GaAl2P2Sb [Imm2] was studied in PET-OMat-S (machine-learned potential) (remark: without LO-TO splitting), where its highest zone-center phonon frequency equals 401 cm-1.
intermetallic Sc4NiRu2Zn [R-3m] was studied in DFT-r2SCAN, where its resistivity times mean free path along worst axis equals 12.7 ×10⁻¹⁶ Ω m².
Within DFT-r2SCAN, Cu2InBS4 [I-4] is found to have a gap slope with pressure of 58.9 meV/GPa, a calculated gap slope with log volume of -5.42 eV, a calculated least direct gap slope with log volume of -4.68 eV and a hydrostatic bulk modulus of 92.0 GPa.
Within HSE06 with spin–orbit coupling, holes in the valence band of MgZnSe2 (magnesium zinc selenide) [Pmc2_1] is found to have a Seebeck coefficient at 300 K (doping 1e+18 per cm³) of 546 μV/K, a Seebeck coefficient at 300 K (doping 1e+19 per cm³) of 350 μV/K, a Seebeck coefficient at 300 K (doping 1e+20 per cm³) of 167 μV/K and a Seebeck coefficient at 300 K (doping 1e+21 per cm³) of 48 μV/K.
Within DFT-r2SCAN, InGa2N3 (indium gallium nitride) [P6_1] is found to have a volume of 12.7 Å³/atom.
Within r²SCAN+rVV10, EuZnSb2 [P4/nmm] is found to have an electrons per atom (filled shells, Eu 5d) of 1.9, an electrons per atom (filled shells, Eu 4f) of 6.9, a band centre from the Fermi level (filled shells, Eu 4f) of -0.30 eV, an electrons per atom (filled shells, Zn 3d) of 10, a band centre from the Fermi level (filled shells, Zn 3d) of -8.07 eV and an electrons per atom (filled shells, Sb 5s) of 1.6.
intermetallic Ta5Ni [C2/m] was studied in DFT-r2SCAN, where its formation energy equals -0.02 eV/atom.
Ti3Ta3Sb2 [R32] was studied in DFT-r2SCAN, where its reflectance (450 nm) equals 52 %, its reflectance (550 nm) equals 55 %, its reflectance (633 nm) equals 54 % and its reflectance (650 nm) equals 54 %.
the Ba2Lu2O5–GaN interface was studied in r²SCAN with hybrid band edges (remark: a learned potential made the glass), where its hole barrier equals -0.058 eV.
intermetallic Y3Ag [Immm] was studied in DFT-r2SCAN, where its reflectance (450 nm) equals 52 %, its reflectance (550 nm) equals 48 %, its reflectance (633 nm) equals 50 % and its reflectance (650 nm) equals 51 %.
Within DFT-r2SCAN, Ti2TaV2B6 [Cmmm] is found to have a states at the Fermi level per eV per atom of its element (Ti 3d) of 0.40, a states at the Fermi level per eV per atom of its element (Ta 5d) of 0.20, a states at the Fermi level per eV per atom of its element (V 3d) of 0.64 and a states at the Fermi level per eV per atom of its element (B 2p) of 0.038.
Within DFT-r2SCAN, SrAg(SO4)2 [P-1] is found to have a mean electron effective mass of 18.00 m_e.